At the PBE level, Ti2PS [P63/mmc] shows a unit cell volume of 124.2 Å³ and a number of formula units Z of 2.
According to PBEsol+D3(BJ), AuNCO [Cmcm, #63] has a unit cell volume (16 atoms) of 226.1 Å³.
At the PBE level, CuAl2-type Ta₂Ni shows a unit cell volume of 188.8 Å³ and a number of atoms in the cell of 12.
At the PBEsol level, ordered Mg₁.₅Cd₀.₅Hf₂Pt₃ [Pm, #6] shows a unit cell volume (14 atoms) of 256.7 Å³ and a volume per atom of 18.34 Å³.
According to HSE06, Tl₂Al₂Sb₂O₇ [P3̄m1, #164] has a unit cell volume (13 atoms) of 240.2 Å³.
According to r²SCAN, PtPd₂Te₃Se₃ [P3m1, #156] has a unit cell volume of 205.2 Å³ and a number of atoms in the cell of 9.
According to PET-OMat-S (machine-learned potential), Au₄InSb₃ [Cmmm, #65] has a unit cell volume of 380.8 Å³ and a number of formula units Z of 2.
According to PET-OMat-S (machine-learned potential), AuPd₄ [I4/mmm, #139] has a unit cell volume of 158.2 Å³ and a number of atoms in the cell of 10.
According to PBEsol, Ag₂SnSSe₂ [Cmc2₁, #36] has a unit cell volume of 615.9 Å³, a number of formula units Z of 4 and a volume per atom of 25.66 Å³.
At the B3LYP level, ordered Ag₂AlBTe₀.₁₂₅S₃.₈₇₅ [P1, #1] shows a unit cell volume (64 atoms) of 1268 Å³ and a volume per atom of 19.82 Å³.
At the LDA level, CsCl-type CsBr [Pm-3m] shows a unit cell volume of 70.43 Å³, a number of formula units Z of 1 and a volume per atom of 35.22 Å³.
At the r2SCAN+rVV10 level, Li₉Pd₂O₄F₅ [Immm, #71] shows a unit cell volume (Z = 2) of 362.8 Å³ and a volume per atom of 9.070 Å³.
At the PBE level, Pd [Cmcm, #63] shows a unit cell volume of 64.98 Å³ and a number of atoms in the cell of 4.
At the WC level, B2 AuZn [Pm-3m] shows a unit cell volume of 30.68 Å³ and a number of formula units Z of 1.
According to r²SCAN, Cr₆Ru [I4/mmm, #139] has a unit cell volume (14 atoms) of 181.2 Å³.
According to TM, SrGaTaO5 [C2/c] has a unit cell volume of 437.3 Å³ and a number of formula units Z of 4.